compound & space group & theory & volume [Å³/atom] \\
\hline
AgMgRbTe$_{2}$ & #119 & r²SCAN & 32.3 \\
GaCoBaN$_{2}$ & #14 & r²SCAN & 15.6 \\
Ti$_{3}$Li$_{5}$S$_{8}$ & #166 & r²SCAN & 16.2 \\
cobalt bromide (CoBr$_{2}$) & #164 & rVV10 & 24.6 \\
Sb$_{2}$SiS$_{6}$ & #81 & r2SCAN+rVV10 & 25.5 \\
RhMoTaHf & #216 & r²SCAN & 16.8 \\
FeRh2 & Cm & r²SCAN & 13.3 \\
Sc5Ge2 & Ibam & r²SCAN & 21.5 \\